First-principles data

cubic MgO₂ / GGA-PBEsol / volume of the conventional unit cell: 113.4 Å³ / number of formula units Z: 4